{"formula": "Y3AlO", "sg": "Pm-3m", "xc": "r2SCAN", "elastic stiffness C11 [GPa]": 161, "elastic stiffness C12 [GPa]": 53.7, "elastic stiffness C44 [GPa]": 55.3}
{"formula": "AgAlSnS4", "sg": "I-4", "xc": "r²SCAN shifted to the HSE06 gap", "refractive index in the long-wavelength limit": 2.35, "clamped-ion dielectric permittivity ε(∞)": 5.54, "refractive index at a wavelength of 589 nm": 2.51, "static electronic birefringence": 0.038, "birefringence at 589 nm": 0.047, "Abbe coefficient": 9.4}
{"formula": "NaIn", "sg": "Fd-3m", "xc": "r2SCAN", "reflectance (λ = 450 nm) [%]": 69, "reflectance (λ = 550 nm) [%]": 75, "reflectance (λ = 633 nm) [%]": 66, "reflectance (λ = 650 nm) [%]": 63}
{"formula": "mullite-type NdMn2O5", "xc": "r²SCAN+U", "conduction-band effective mass [m_0]": 5.60}